Computed values

Q: What does DFT (PBEsol) give for LiAgCSe3 (Cc)?
A: The volume of the conventional unit cell is 493.7 Å³, the number of atoms in the cell is 24 and the volume per atom is 20.57 Å³.

Task: estimate the PET-OMAD-S (machine-learned potential) result for Al3PAs2 (Imm2).
Answer: volume of the conventional unit cell 264.3 Å³ and number of atoms in the cell 12

Task: estimate the r2SCAN+SOC result for RbKNa2SeS (Imm2).
Answer: volume of the conventional unit cell 683.0 Å³ and number of formula units Z 4

Task: estimate the r2SCAN+rVV10 result for Cu2Au7HgAlO2 (P3m1).
Answer: volume of the conventional unit cell (13 atoms) 194.0 Å³ and volume per atom 14.92 Å³

Q: What does DFT (LDA) give for WTaS4 (P-3m1)?
A: The volume of the conventional unit cell is 210.1 Å³, the number of formula units Z is 2 and the volume per atom is 17.51 Å³.

Q: What does revTPSS give for Tl4CdI6 (P4/mnc)?
A: The volume of the conventional unit cell is 819.5 Å³ and the number of formula units Z is 2.

Q: What does r2SCANh give for Ba2InSbTe5 (Pnma)?
A: The volume of the conventional unit cell (36 atoms) is 1331 Å³.

Task: estimate the PET-OMAD-S (machine-learned potential) result for Mg4Sn3GeN8 (P1).
Answer: volume of the conventional unit cell 214.1 Å³ and number of atoms in the cell 16

Q: What does DFT (r2SCAN) give for Li3PS4 (lithium thiophosphate) (I-42m)?
A: The volume of the conventional unit cell is 312.6 Å³ and the number of formula units Z is 2.

Q: What does r2SCAN+rVV10 give for Nb4SiTe4 (Pbam)?
A: The volume of the conventional unit cell (Z = 4) is 945.4 Å³.

Q: What does DFT (PBE) give for Pd6SnGeSi (P-6)?
A: The volume of the conventional unit cell is 143.1 Å³ and the number of formula units Z is 1.

Q: What does PET-OMat-S (machine-learned potential) give for TiNb2Ru3 (P4/mmm)?
A: The volume of the conventional unit cell is 93.49 Å³ and the number of atoms in the cell is 6.

Task: estimate the DFT (PBEsol) result for Pd7Ag6 (R-3m).
Answer: volume of the conventional unit cell (hexagonal axes) 630.3 Å³ and number of atoms in the cell 39

Q: What does DFT (PBEsol) give for Sr3Mg2 (P4/mmm)?
A: The volume of the conventional unit cell is 387.1 Å³ and the number of atoms in the cell is 10.

Task: estimate the DFT (LDA) result for Co2PtNiSi4 (Pm).
Answer: volume of the conventional unit cell 97.40 Å³ and number of formula units Z 1

Task: estimate the PET-MAD-S 1.6 (machine-learned potential) result for Hg2PoTe (P4/mmm).
Answer: volume of the conventional unit cell 117.4 Å³ and number of atoms in the cell 4